DFT results

Hf2Ge (I4/mcm), -2% biaxial strain in the (001) plane by r2SCAN meta-GGA => lowest optical-branch frequency at the BZ center (negative for an imaginary mode) 96.69 1/cm
Ti₃Cu₄ (I4/mmm), under uniaxial strain of +0.5% in the [001] direction by r2SCAN meta-GGA => lowest optical-branch frequency at the BZ center (negative for an imaginary mode) 116.5 1/cm
Cs₂K₂ZnP₂ (R3̄m) by SevenNet-0 (machine-learned potential) => lowest optical-branch frequency at the BZ center (negative for an imaginary mode) 38.28 1/cm
CdZn5S5Se (P3m1) by PET-OMAD-S (machine-learned potential) => lowest optical-branch frequency at the BZ center (negative for an imaginary mode) 34.23 1/cm
Ni₃SnN (Pm3̄m), +3% (111) biaxial strain, out-of-plane dimension fixed by MACE-MPA-0 (machine-learned potential) => lowest optical-branch frequency at the BZ center (negative for an imaginary mode) 13.01 1/cm
Li₂CdSiSe₄ (Pmn2₁) by MACE-MPA-0+D3(BJ) (machine-learned potential) => lowest optical-branch frequency at the BZ center (negative for an imaginary mode) 34.74 1/cm
Zr₂CN₄ (P3̄m1) by PET-MAD-S 1.6 (machine-learned potential) => lowest optical-branch frequency at the BZ center (negative for an imaginary mode) 153.4 1/cm
ordered MgZnZr₀.₅Ti₀.₅Ir (P4̄m2) by DFT (PBEsol) => lowest optical-branch frequency at the BZ center (negative for an imaginary mode) 54.71 1/cm